Calculated properties

r²SCAN gives BaCaSe2 (P63/mmc, hexagonal) a conventional cell volume (8 atoms) of 247.5 Å³.

PBE+D4 predicts that AlGa (R-3m, rhombohedral) (remark: doubtful: the k-mesh, or the interpolation on it, may be too coarse) has a conventional cell volume (hexagonal axes) of 98.81 Å³, a number of formula units Z of 3 and a volume per atom of 16.47 Å³.

PBEsol predicts that Mg2YZn4 (I4/mmm, tetragonal) has a conventional cell volume (14 atoms) of 249.5 Å³.

LDA gives Ga4SSe5 (Cm, monoclinic) a conventional cell volume (20 atoms) of 507.9 Å³.

N12 predicts that AgIr2Y2 (Immm, orthorhombic) has a conventional cell volume of 202.5 Å³, a number of atoms in the cell of 10 and a volume per atom of 20.25 Å³.

r²SCAN predicts that MgNiO2 (P4/mmm, tetragonal) has a conventional cell volume of 36.73 Å³ and a number of formula units Z of 1.

PET-MAD-S 1.6 (machine-learned potential) gives MoW2 (Fmmm, orthorhombic) a conventional cell volume (12 atoms) of 190.7 Å³.

r²SCAN+D3(BJ) gives Zr3WO8 (P-4m2) a conventional cell volume (12 atoms) of 129.5 Å³.

r²SCAN+rVV10 predicts that O6PbRaSe (P312, trigonal) has a conventional cell volume (9 atoms) of 144.2 Å³ and a volume per atom of 16.02 Å³.

PBEsol gives B5N3P2 (R3m) a conventional cell volume (hexagonal axes) of 240.6 Å³ and a number of atoms in the cell of 30.

r²SCAN+rVV10 gives BaGaGeH (P3m1, trigonal) a conventional cell volume (4 atoms) of 83.72 Å³.

r²SCAN gives Ni3Se4V (P-43m, cubic) a conventional cell volume (8 atoms) of 157.2 Å³.

r²SCAN predicts that Ag2GaInTe4 (I-42m, tetragonal) has a conventional cell volume of 517.3 Å³, a number of formula units Z of 2 and a volume per atom of 32.33 Å³.

SevenNet-0 (machine-learned potential) predicts that CoFe2Pt (Cmmm, orthorhombic) has a conventional cell volume (Z = 2) of 100.1 Å³.

r²SCAN gives BaVSeS2 (Amm2) a conventional cell volume of 469.4 Å³ and a number of formula units Z of 4.

rev-vdW-DF2 gives GaIn3SSe3 (Cm, monoclinic) a conventional cell volume of 444.6 Å³, a number of formula units Z of 2 and a volume per atom of 27.79 Å³.

HSE06 predicts that CoMoSi (F-43m, cubic) has a conventional cell volume of 165.5 Å³ and a number of atoms in the cell of 12.

r²SCAN predicts that CeCuNP (P4/nmm, tetragonal) has a conventional cell volume of 127.0 Å³ and a number of atoms in the cell of 8.

r²SCAN predicts that AlNbTiW (I-4m2, tetragonal) has a conventional cell volume (8 atoms) of 131.3 Å³ and a volume per atom of 16.41 Å³.

LDA predicts that TiW (Cmmm, orthorhombic) has a conventional cell volume of 60.90 Å³ and a number of atoms in the cell of 4.

r²SCAN predicts that Y2PdGa (Amm2) has a conventional cell volume (Z = 2) of 184.8 Å³.

EAM (force field) predicts that hexagonal Mg2Ni (P6222, hexagonal) (remark: doubtful: it relaxed to a cell whose proportions differ from the given one's by over 8%) has a conventional cell volume of 345.5 Å³, a number of formula units Z of 6 and a volume per atom of 19.19 Å³.

PET-OMat-S (machine-learned potential) predicts that CsAuTeSe2 (C2/c) has a conventional cell volume (Z = 4) of 730.5 Å³ and a volume per atom of 36.52 Å³.

SevenNet-0+D3(BJ) (machine-learned potential) gives Al4Br6CO (R3m, rhombohedral) a conventional cell volume (hexagonal axes, Z = 3) of 1030 Å³ and a volume per atom of 28.60 Å³.

SevenNet-0 (machine-learned potential) gives Mn4Co3CuZn8 (Fmmm) a conventional cell volume of 820.0 Å³ and a number of formula units Z of 4.

PET-OMAD-S+D3(BJ) (machine-learned potential) predicts that AlAs3Ga3P (Amm2, orthorhombic) has a conventional cell volume of 343.2 Å³, a number of formula units Z of 2 and a volume per atom of 21.45 Å³.

PBEsol predicts that K6Cd3O (C2/m) has a conventional cell volume of 750.1 Å³ and a number of atoms in the cell of 20.

MACE-MPA-0 (machine-learned potential) gives ZnAl (Cm) a conventional cell volume of 191.8 Å³, a number of atoms in the cell of 12 and a volume per atom of 15.99 Å³.

r²SCAN gives Si2GeP4 (Imma) a conventional cell volume (28 atoms) of 496.4 Å³.

PBE gives wurtzite BeSe (P63mc) a conventional cell volume of 69.47 Å³ and a number of formula units Z of 2.

SCAN+rVV10 gives Ir3SnPb2 (R32) a conventional cell volume (hexagonal axes) of 714.8 Å³ and a number of atoms in the cell of 36.

r²SCAN+U predicts that CaFe2NpO6 (P1, triclinic) has a conventional cell volume (10 atoms) of 127.4 Å³ and a volume per atom of 12.74 Å³.